Crystal & Space group & Case & Theory & Remark & Result \\
\hline
Au3P11 & Cm & holes & HSE06+SOC & - & peak relaxation-time-normalized power factor at 300 K 2.6 ×10¹⁰ W/(m K² s); peak relaxation-time-normalized power factor at 600 K 9.6 ×10¹⁰ W/(m K² s); peak relaxation-time-normalized power factor at 900 K 21 ×10¹⁰ W/(m K² s) \\
B$_2$CaGeO$_6$ & #148 & fluorine dopant on an oxygen site & HSE06 & - & charge-state transition level (+/-) referenced to the VBM 4.81 eV; charge-state transition level (+/-) under the CBM 1.89 eV \\
LuOPZn & #166 & - & PBEsol & without LO-TO splitting & highest phonon wavenumber at q = 0 (without LO–TO splitting) 477 1/cm \\
TaPtTe5 & Cmcm & - & r²SCAN+rVV10 & - & optical reflectivity R at 450 nm 40 %; optical reflectivity R at 550 nm 43 %; optical reflectivity R at 633 nm 44 %; optical reflectivity R at 650 nm 44 % \\
ordered Mg$_{0.5}$Hg$_{0.5}$Se & #31 & - & r²SCAN+rVV10 & - & ρ 5.79 g cm⁻³; energy above the lowest-energy combination of other phases 35 meV atom⁻¹; cohesive energy 2.82 eV/atom \\
CaPd$_3$Sb$_2$ & #12 & - & r2SCAN & - & imaginary part of the interband dielectric function at 3 eV 11; imaginary part of the interband dielectric function at 5 eV 6.6 \\
Ba2CaAl2P4 & C2/m & at 300 K & r²SCAN+rVV10 & - & 50% thermal conductivity accumulation frequency at 100 nm grain size 73 1/cm; 90% thermal conductivity accumulation frequency at 100 nm grain size 220 1/cm \\
Mg$_2$PSe & #65 & - & r2SCAN & - & EFG V$_{zz}$ (P) 10.4 ×10²¹ V/m²; asymmetry parameter of the electric field gradient at P 0.34; EFG V$_{zz}$ (Se) 5.63 ×10²¹ V/m²; asymmetry parameter of the electric field gradient at Se 0.85 \\
Sb2Te5 & C2/m & (20-1) surface, ending in Te over Te and Sb & r²SCAN+rVV10 & - & out-of-plane displacement of outer tellurium atoms (positive away from the slab centre) -0.03 Å \\
tetragonal yttrium dicarbide & #139 & -1% biaxial strain in the (001) plane & rev-vdW-DF2 & - & density of states N(E) averaged over approximately E$_F$ ± 0.2 eV 0.256 states/eV per atom; mean Fermi velocity ⟨v$_F$⟩ 9.308 10⁵ m/s; energy relative to the unstrained structure 2.401 meV atom⁻¹; mean in-plane stress σ$_∥$ (positive = tensile) -2.837 GPa \\
AuC$_2$Sc$_4$Sn & #187 & - & r2SCAN & - & Fermi-level DOS including spin-orbit effects 0.34 per eV per atom \\
Al$_2$TaZn & #123 & - & r2SCAN & - & cell volume per atom 15.6 Å³ per atom \\